First-principles data

* Ba₂ScZn₃Sn₄ (space group P4̄m2, no. 115): r2SCAN elastic constant C11 75.8 GPa, elastic constant C12 36.7 GPa, elastic constant C13 34.0 GPa, elastic constant C33 80.6 GPa, elastic constant C44 37.9 GPa, elastic constant C66 28.8 GPa
* CdSnAsP (space group Cc): r²SCAN+rVV10 and r²SCAN elastic constant C11 106 GPa, elastic constant C12 31.3 GPa, elastic constant C13 51.0 GPa, elastic constant C22 106 GPa, elastic constant C23 51.3 GPa, elastic constant C33 84.5 GPa
* Sr2VO4 (space group Pna21): r²SCAN+U elastic constant C44 44.2 GPa, elastic constant C55 33.4 GPa, elastic constant C66 35.0 GPa
* AgGaAl₁₄ (space group Amm2, no. 38): r2SCAN elastic constant C11 135 GPa, elastic constant C12 66.1 GPa, elastic constant C13 65.8 GPa, elastic constant C22 141 GPa, elastic constant C23 67.7 GPa, elastic constant C33 137 GPa
* Ag3Au2Zn2 (space group Immm): r2SCAN elastic constant C11 128 GPa, elastic constant C12 90.9 GPa, elastic constant C13 81.5 GPa, elastic constant C22 152 GPa, elastic constant C23 118 GPa, elastic constant C33 164 GPa
* MnCuAs (space group Pnma, no. 62): r2SCAN elastic constant C11 143 GPa, elastic constant C12 50.1 GPa, elastic constant C13 69.9 GPa, elastic constant C22 157 GPa, elastic constant C23 71.1 GPa, elastic constant C33 174 GPa
* CaPd2Ag (space group P4/mmm): r2SCAN elastic constant C11 136 GPa, elastic constant C12 70.1 GPa, elastic constant C13 81.8 GPa, elastic constant C33 136 GPa, elastic constant C44 55.8 GPa, elastic constant C66 47.7 GPa
* LuCrB4 (space group Pbam): r2SCAN elastic constant C44 215 GPa, elastic constant C55 212 GPa, elastic constant C66 249 GPa
* LiNbF₆ (space group R3̄, no. 148): r2SCAN elastic constant C15 0.1 GPa
* NiRuZnAl (space group Pmmm, no. 47): r2SCAN elastic constant C44 78.7 GPa, elastic constant C55 143 GPa, elastic constant C66 134 GPa
* reedmergnerite (NaSi₃BO₈): r2SCAN elastic constant C11 229 GPa, elastic constant C12 13.5 GPa, elastic constant C13 50.7 GPa, elastic constant C22 174 GPa, elastic constant C23 45.8 GPa, elastic constant C33 119 GPa
* MgRh₃In₃ (space group R3̄m, no. 166): r2SCAN elastic constant C11 211 GPa, elastic constant C12 88.1 GPa, elastic constant C13 83.7 GPa, elastic constant C33 263 GPa, elastic constant C44 47.4 GPa, elastic constant C14 16.3 GPa
* MgZnSe2 (space group P-4m2): r²SCAN+rVV10 elastic constant C11 95.7 GPa, elastic constant C12 29.2 GPa, elastic constant C13 49.5 GPa, elastic constant C33 78.5 GPa, elastic constant C44 29.5 GPa, elastic constant C66 12.2 GPa
* VTe4O12 (space group P1): r2SCAN elastic constant C44 34.9 GPa, elastic constant C55 34.5 GPa, elastic constant C66 60.5 GPa, elastic constant C14 -2.5 GPa, elastic constant C15 1.9 GPa, elastic constant C16 -6.7 GPa
* IrIn₃ (space group Pnma, no. 62): r2SCAN elastic constant C44 57.9 GPa, elastic constant C55 32.7 GPa, elastic constant C66 47.6 GPa
* C₆H₆I₂N₂O (space group P1̄, no. 2): r²SCAN+rVV10 elastic constant C11 15.6 GPa, elastic constant C12 9.3 GPa, elastic constant C13 8.9 GPa, elastic constant C22 16.4 GPa, elastic constant C23 16.7 GPa, elastic constant C33 62.1 GPa
* orthorhombic URe₂: r2SCAN elastic constant C44 9.3 GPa, elastic constant C55 31.1 GPa, elastic constant C66 45.6 GPa
* C6H22N4OS3Sn (space group P-1): r²SCAN+rVV10 elastic constant C11 27.5 GPa, elastic constant C12 14.6 GPa, elastic constant C13 13.7 GPa, elastic constant C22 31.2 GPa, elastic constant C23 14.6 GPa, elastic constant C33 26.1 GPa
* SrAgAs (space group P6₃/mmc, no. 194): r2SCAN elastic constant C11 131 GPa, elastic constant C12 47.2 GPa, elastic constant C13 24.9 GPa, elastic constant C33 71.8 GPa, elastic constant C44 29.4 GPa
* La₄Bi₂AsP (space group P2/m, no. 10): r²SCAN+rVV10 elastic constant C46 17.8 GPa
* Ni(NO₃)₂·2H₂O (space group P2₁/c, no. 14): r²SCAN+U+rVV10 elastic constant C11 66.8 GPa, elastic constant C12 14.4 GPa, elastic constant C13 18.9 GPa, elastic constant C22 50.5 GPa, elastic constant C23 28.6 GPa, elastic constant C33 60.3 GPa
* Ca₆LaTe₈ (space group Fm3̄m, no. 225): r²SCAN+rVV10 elastic constant C11 76.4 GPa, elastic constant C12 14.9 GPa, elastic constant C44 11.4 GPa
* La2Ru3B5 (space group C2): r2SCAN elastic constant C11 268 GPa, elastic constant C12 72.0 GPa, elastic constant C13 106 GPa, elastic constant C22 337 GPa, elastic constant C23 109 GPa, elastic constant C33 258 GPa
* Mo₄CrSi₃ (space group I4/mcm, no. 140): r2SCAN elastic constant C11 426 GPa, elastic constant C12 163 GPa, elastic constant C13 132 GPa, elastic constant C33 390 GPa, elastic constant C44 119 GPa, elastic constant C66 148 GPa
* C₁₈H₂₈MnN₆O₂S₂ (space group P1̄, no. 2): r²SCAN+rVV10 elastic constant C24 -1.7 GPa, elastic constant C25 -3.3 GPa, elastic constant C26 1.9 GPa, elastic constant C34 -4.1 GPa, elastic constant C35 -7.7 GPa, elastic constant C36 2.5 GPa
* CaAg₂In₂ (space group C2/m, no. 12): r2SCAN elastic constant C11 75.9 GPa, elastic constant C12 39.1 GPa, elastic constant C13 48.4 GPa, elastic constant C22 89.2 GPa, elastic constant C23 37.3 GPa, elastic constant C33 94.4 GPa
* BaAg₂SnF₈ (space group P2/m, no. 10): r2SCAN elastic constant C11 67.7 GPa, elastic constant C12 36.4 GPa, elastic constant C13 28.7 GPa, elastic constant C22 116 GPa, elastic constant C23 36.2 GPa, elastic constant C33 60.1 GPa
* Cs₂CuNbSe₄ (space group Fddd, no. 70): r²SCAN+rVV10 elastic constant C11 68.1 GPa, elastic constant C12 17.5 GPa, elastic constant C13 8.7 GPa, elastic constant C22 24.8 GPa, elastic constant C23 11.5 GPa, elastic constant C33 27.3 GPa
* Sr₂Fe₂O₅ (space group Pbcm, no. 57): r²SCAN+U elastic constant C11 212 GPa, elastic constant C12 68.7 GPa, elastic constant C13 93.4 GPa, elastic constant C22 203 GPa, elastic constant C23 112 GPa, elastic constant C33 189 GPa
* EuB₃O₆ (space group C2/c, no. 15): r2SCAN (remark: elastically unstable) elastic constant C44 74.6 GPa, elastic constant C55 89.8 GPa, elastic constant C66 17.0 GPa, elastic constant C15 33.0 GPa, elastic constant C25 16.3 GPa, elastic constant C35 33.2 GPa
* PdSeO₄ (space group C2/c, no. 15): r2SCAN elastic constant C11 66.7 GPa, elastic constant C12 20.6 GPa, elastic constant C13 23.2 GPa, elastic constant C22 18.2 GPa, elastic constant C23 17.5 GPa, elastic constant C33 59.6 GPa
* Pt₃Si (space group P2₁/m, no. 11): r2SCAN elastic constant C44 81.8 GPa, elastic constant C55 33.0 GPa, elastic constant C66 69.8 GPa, elastic constant C15 3.8 GPa, elastic constant C25 7.1 GPa, elastic constant C35 3.2 GPa